Calculated properties

We ran r²SCAN+rVV10 on Au(111) in contact with PbF2(111) (remark: this method failed a lab check: a work of adhesion's change between two substrates) and found that its θ_c is 125 deg.